Formula  Symmetry  Functional  Remark  Result
ZrNb4  I4/mmm  r2SCAN  -  total spin moment 0.00 μB per formula unit
PuPaBa2O6  P21/c  r2SCAN  -  net moment 5.0 μB/formula unit
RuPbO3  Pnma  LDA  -  total spin moment 0.41 μB per formula unit
PtNi2Co3  C2  r2SCAN  -  magnetic moment 7.51 μB/formula unit
wolframite-type nickel(II) tungstate  -  TPSS  not the ground state  net magnetic moment 1.99 μB per formula unit
MnMgK2F6  Fm-3m  r²SCAN+U  -  net moment m per formula unit 0.00 μ_B
potassium dichloroiodate(I)  Pnnm  r²SCAN+rVV10  -  net moment per formula unit 0.00 μB
Al4MnZnS8  P-4  r²SCAN+rVV10  -  net moment per formula unit 0.00 μB
Cr2O2F3  C2/c  r²SCAN+U  the magnetic order is undecided  total spin moment 5.00 μB/formula unit
NpOS  P4/nmm  PBEsol  -  net moment m per formula unit 3.0 μ_B
Co3Ge4  I4122  r2SCAN  -  net moment m per formula unit 1.00 μ_B
Al2Nd4O9  P21/c  r²SCAN+rVV10  4f moments left out  magnetic moment per formula unit 0.00 μB
TmPtP  P-6m2  LDA  other calculations of this phase find no net moment  total spin moment 1.40 μB per formula unit
CoAu2Sr2O2Se2  I4/mmm  LDA  another spin order may be lower  magnetic moment per formula unit 2.28 μB
Au3Ni8  C2/m  PBEsol  another spin order may be lower  magnetic moment 4.20 μB per formula unit
CaTh4Co4  Pmmn  r²SCAN+rVV10  -  magnetic moment per formula unit 0.00 μB